Calculated properties

With DFT-r2SCAN, we obtain for TiNi4Ga3 (I4/mmm) a DOS within ~0.2 eV of EF of 0.347 states/eV per atom. With r2SCAN with HSE06 band edges, we obtain for the point defect F(Se) in Y3CuGeSe7 (P6_3) (Wyckoff position 6c at (0.11, 0.26, 0.45), growth conditions giving the defect its lowest formation energy) a defect formation energy at mid-gap of 1.58 eV. With MEAM (force field), we obtain for the (110) surface of MnFe2Co (Pmm2) (7.9 Å film) a specific surface energy of 2.07 J/m^2. With DFT-r2SCAN, we obtain for a neutral S vacancy in Ni3S4 (Fd-3m) (S-rich) an unrelaxed formation energy E_f of 2.01 eV and a change in total magnetic moment of -0.5 Bohr magnetons. With DFT-r2SCAN, we obtain for the (11-20) LaPt4CuGa2 surface (R-3m) (film 4.2 angstroms in thickness) a specific surface energy of 1.34 J/m^2. Calculations on Sn3F8 (P2_1/c) with r2SCAN+rVV10 yield an energy above the hull (EAH) of 0.0 meV atom⁻¹, an atomization energy per atom of 4.21 eV/atom, a D_calc of 5.12 g cm⁻³ and a DFT+SOC formation energy of -2.607 eV/atom. With DFT-r2SCAN, we obtain for HfZr2 (P6/mmm) an E_form of -0.03 eV/atom. With HSE06+SOC, we obtain for W3MoSe4S4 (P3m1) a thermoelectric power of the undoped crystal at 600 K of -249 μV K⁻¹ and a thermoelectric power of the undoped crystal at 900 K of -205 μV K⁻¹. Calculations on CuGeO3 (P2_1/c) with r2SCAN+U yield a G of 74 GPa and a Young's modulus (Y) of 194 GPa. With r2SCAN with HSE06 band edges, we obtain for MoIr3 on AlGaAs2(001) (remark: this method failed its lab check) an Ec − EF at the interface of 1.04 eV and an EF − Ev at the interface of 0.70 eV. Calculations on TiCoAl2 (Cmcm) with DFT-r2SCAN yield an imaginary part of the interband dielectric function at 0.5 eV of 34, an imaginary part of the interband dielectric function at 0.75 eV of 46, an imaginary part of the interband dielectric function at 1 eV of 29, an imaginary part of the interband dielectric function at 1.25 eV of 24, an imaginary part of the interband dielectric function at 1.5 eV of 21 and an imaginary part of the interband dielectric function at 2 eV of 18. With PET-OMat-S (machine-learned potential), we obtain for the (100) Np surface (P4/nmm) (film 6.8 angstroms in thickness) a specific surface energy of 1.52 J/m^2. With DFT-r2SCAN, we obtain for TlBF4 (Pnma) a Pugh's ductility index (B/G) of 3.80, a longitudinal wave speed cL of 2.38 km/s, a transverse sound velocity of 1.05 km/s, a Debye sound velocity vD of 1.18 km/s, a θ_Debye of 142 K and a glass limit of κ_lat of 0.40 W/(m K). Calculations on C18H10Cl2CuN4 (P-1) with r2SCAN+rVV10 yield an energy above the hull (EAH) of 233 meV atom⁻¹, an atomization energy per atom of 5.41 eV/atom and a D_calc of 1.83 g cm⁻³. With DFT-r2SCAN, we obtain for Zr5CAs3 (P63/mcm) a σ_abs/V for a small spherical nanoparticle in water at λ = 400–700 nm of 14 μm²/μm³ and a σ_abs/V for a small spherical nanoparticle in water at λ = 700–1350 nm of 4.5 μm²/μm³. With DFT-HSE06, we obtain for Eu6NbO12 (R-3) a calculated band gap in one spin channel of 5.57 eV.